[TPSS] NaAgCdSe2 (P3m1, No. 156): unit-cell volume (Z = 1) = 122.8 Å³, volume per atom = 24.56 Å³
[DFT (r2SCAN)] BeHg2TeSe2 (Cmc21, No. 36): unit cell volume = 637.0 Å³, number of formula units Z = 4
[MACE-MPA-0 (machine-learned potential)] AlGeN2 (P63/mmc, No. 194): unit cell volume (Z = 2) = 94.96 Å³
[DFT (LDA)] SiP4Se7 (P-3m1, No. 164): conventional cell volume (Z = 1) = 233.9 Å³
[optB86b-vdW] HfZr3Sb2As2 (P3m1, No. 156): unit cell volume = 176.2 Å³, number of formula units Z = 1, volume per atom = 22.03 Å³
[DFT (r2SCAN)] Ni6Zn3Al2Ge3 (Ia-3, No. 206): unit cell volume (112 atoms) = 1441 Å³, volume per atom = 12.87 Å³
[DFT-PBE] Ga (Fm-3m): unit cell volume = 75.73 Å³, number of atoms in the cell = 4
[r2SCAN+rVV10] LaAgBr4 (C2/m): unit cell volume (12 atoms) = 385.6 Å³
[DFT-PBEsol] Zr3Ir2Cu (Cmmm, No. 65): volume of the conventional unit cell = 206.0 Å³, number of formula units Z = 2, volume per atom = 17.17 Å³
[DFT (r2SCAN)] Ta2Ni3Ru3 (Pmmm): unit cell volume = 106.2 Å³, number of atoms in the cell = 8, volume per atom = 13.28 Å³
[SevenNet-l3i5 (machine-learned potential)] BaPbSn2O6 (P4/mmm, No. 123): unit cell volume (10 atoms) = 143.9 Å³
[DFT (r2SCAN)] Ti3Mo5 (P-4m2, No. 115): cell volume V = 125.6 Å³, number of formula units Z = 1
[PET-MAD-S 1.6 (machine-learned potential)] Y6Mg2AlIn3 (I4mm): volume of the conventional unit cell (24 atoms) = 632.0 Å³, volume per atom = 26.33 Å³
[r2SCAN+rVV10] Na2PbPoSe4 (Cmmm): cell volume V (16 atoms) = 413.6 Å³
[DFT (r2SCAN)] VRu2Be (Fm-3m): unit cell volume = 193.8 Å³, number of atoms in the cell = 16
[DFT (LDA)] hawleyite (cadmium sulfide): unit cell volume (Z = 4) = 195.3 Å³, volume per atom = 24.41 Å³
[r2SCAN+rVV10] TiSe5 (Cmcm, No. 63): unit cell volume = 585.6 Å³, number of formula units Z = 4
[Stillinger-Weber (force field)] cadmium selenide (P42/mnm, No. 136): volume of the unit cell (Z = 4) = 241.0 Å³, volume per atom = 30.13 Å³
[SevenNet-0 (machine-learned potential)] Co7Cu (Fm-3m, No. 225): volume of the unit cell (32 atoms) = 355.7 Å³
[DFT (r2SCAN)] Ca3TmRh8 (R3m, No. 160): unit cell volume (hexagonal axes) = 628.2 Å³, number of formula units Z = 3
[DFT (r2SCAN)] wollastonite-1A (calcium metasilicate): conventional cell volume = 397.5 Å³, number of atoms in the cell = 30
[r2SCAN+rVV10] Sc6SiS5 (C2/m, No. 12): volume of the conventional unit cell (24 atoms) = 433.2 Å³, volume per atom = 18.05 Å³
[DFT (r2SCAN)] NiPd5Pt2 (P4/mmm): unit cell volume = 116.3 Å³, number of atoms in the cell = 8, volume per atom = 14.54 Å³
[HSE12s] PdAuZn (I4mm, No. 107) (remark: doubtful: it relaxed to a cell whose proportions differ from the given one's by over 8%): unit cell volume = 92.49 Å³, number of atoms in the cell = 6